Computed values

Formula  Symmetry  Functional  Field gradient Vzz (Hf) [×10²¹ V/m²]  Field gradient's asymmetry (Hf)  Quadrupole coupling size (Hf) [MHz]  Highest NQR line (Hf) [MHz]  Field gradient Vzz (Ti) [×10²¹ V/m²]  Field gradient's asymmetry (Ti)
HfTiBiP  P-3m1, No. 164  r²SCAN  -3.01  0.00  245  52.5  -0.40  0.00